formula & symmetry & functional & remark & result \\
\hline
Mg$_{15}$Ga & P$\bar{6}$m2, #187 & r2SCAN & - & unit cell volume 352.0 Å³; number of formula units Z 1 \\
Pb$_2$FeNbO$_6$ & Fm$\bar{3}$m, #225 & PET-OMat-S (machine-learned potential) & not the ground state & unit cell volume (Z = 4) 508.6 Å³ \\
Ni$_{15}$O$_{16}$ & R$\bar{3}$m, #166 & r²SCAN+U & - & unit cell volume (hexagonal axes, 93 atoms) 865.8 Å³ \\
Sc$_4$SN$_3$ & Pm$\bar{3}$m, #221 & PBEsol & - & unit cell volume 101.4 Å³; number of formula units Z 1 \\
Mn$_3$C$_6$N$_8$S$_3$ & P$\bar{6}$, #174 & r²SCAN+rVV10 & - & unit cell volume (Z = 1) 289.2 Å³ \\
SbB$_5$P$_6$ & Amm2, #38 & PBE+D3(BJ) & - & unit cell volume (Z = 2) 389.2 Å³ \\
Sc$_3$InN$_4$ & I4/mmm, #139 & PBEsol & - & unit cell volume 185.9 Å³; number of formula units Z 2 \\
BaLaCl$_5$ & C2/c, #15 & r2SCAN & - & unit cell volume 776.9 Å³; number of formula units Z 4 \\
NiO & P4$_2$/mmc, #131 & PBEsol & - & unit cell volume 38.31 Å³; number of formula units Z 2 \\
MgZr$_3$ & R$\bar{3}$m, #166 & r2SCAN & - & unit cell volume (hexagonal axes, 12 atoms) 280.4 Å³ \\
NaClF$_6$ & R$\bar{3}$, #148 & LDA & - & unit cell volume (hexagonal axes, Z = 3) 270.5 Å³ \\
RaCaScBiO$_6$ & F$\bar{4}$3m, #216 & LAK & - & unit cell volume 594.5 Å³; number of atoms in the cell 40 \\